Calculated properties

## V6WO12 in No. 148
DFT (r2SCAN) results
unit cell volume (hexagonal axes): 573.9 Å³
number of atoms in the cell: 57

## YGaF6 in Fm-3m
MS-B86bl results
unit cell volume: 550.9 Å³
number of atoms in the cell: 32

## Li2CdGeSe2Te2 in No. 5
PET-OMAD-S+D3(BJ) (machine-learned potential) results
unit cell volume: 416.0 Å³
number of formula units Z: 2
volume per atom: 26.00 Å³

## Mg4IrCu2 in No. 166
DFT (r2SCAN) results
unit cell volume (hexagonal axes, Z = 3): 353.2 Å³